Calculated properties

formula, symmetry, method, "Ead (intact H2, r2SCAN) [eV]"
TaNb2W2 (001) surface, I4/mmm, DFT (r2SCAN), -0.19